{"compound": "PtAl4Ge", "space_group": "P4/mmm", "method": "r2SCAN", "quadrupole coupling size (Ge) [MHz]": 21.0, "highest NQR line (Ge) [MHz]": 3.50}
{"compound": "K2Hf(IO3)6", "space_group": "R-3", "method": "r2SCAN", "quadrupole coupling size (Hf) [MHz]": 242, "highest NQR line (Hf) [MHz]": 51.9, "field gradient Vzz (I) [×10²¹ V/m²]": -58.2, "field gradient's asymmetry (I)": 0.39, "quadrupole coupling size (I) [MHz]": 969, "highest NQR line (I) [MHz]": 282}
{"compound": "CsLaIn2Cl6", "space_group": "R3", "method": "r2SCAN+rVV10", "quadrupole coupling size (La) [MHz]": 11.2, "highest NQR line (La) [MHz]": 2.39}
{"compound": "La2CoAgC", "space_group": "P4/mmm", "method": "r2SCAN", "quadrupole coupling size (Co) [MHz]": 83.1, "highest NQR line (Co) [MHz]": 17.8, "field gradient Vzz (Ag) [×10²¹ V/m²]": -2.56, "field gradient's asymmetry (Ag)": 0.00, "field gradient Vzz (C) [×10²¹ V/m²]": -2.93, "field gradient's asymmetry (C)": 0.00}
{"compound": "K2CaZn2O4", "space_group": "C2/m", "method": "r2SCAN", "quadrupole coupling size (Ca) [MHz]": 6.51, "highest NQR line (Ca) [MHz]": 1.38, "field gradient Vzz (Zn) [×10²¹ V/m²]": -5.93, "field gradient's asymmetry (Zn)": 0.97, "quadrupole coupling size (Zn) [MHz]": 17.5, "highest NQR line (Zn) [MHz]": 4.65}
{"compound": "C13H13N3OS", "space_group": "P21", "method": "r2SCAN+rVV10", "quadrupole coupling size (S) [MHz]": 35.7, "highest NQR line (S) [MHz]": 19.5}
{"compound": "Pd5Cu2In", "space_group": "I4/mmm", "method": "r2SCAN", "quadrupole coupling size (In) [MHz]": 62.4, "highest NQR line (In) [MHz]": 10.4}
{"compound": "La4NiZn", "space_group": "F-43m", "method": "r2SCAN", "quadrupole coupling size (Zn) [MHz]": 1.11, "highest NQR line (Zn) [MHz]": 0.332}
{"compound": "PbBiSbO6", "space_group": "P-31c", "method": "r2SCAN", "quadrupole coupling size (O) [MHz]": 6.47, "highest NQR line (O) [MHz]": 1.91}
{"compound": "ZrPdAu4", "space_group": "C2/m", "method": "r2SCAN", "quadrupole coupling size (Pd) [MHz]": 258, "highest NQR line (Pd) [MHz]": 77.2}
{"compound": "C8H8BrNO4S", "space_group": "P-1", "method": "r2SCAN+rVV10", "quadrupole coupling size (S) [MHz]": 6.58, "highest NQR line (S) [MHz]": 3.30, "field gradient Vzz (Br) [×10²¹ V/m²]": 73.8, "field gradient's asymmetry (Br)": 0.11, "quadrupole coupling size (Br) [MHz]": 551, "highest NQR line (Br) [MHz]": 276}
{"compound": "FrTlMnCl4", "space_group": "P21/m", "method": "r2SCAN+U+rVV10", "quadrupole coupling size (Mn) [MHz]": 10.6, "highest NQR line (Mn) [MHz]": 2.90}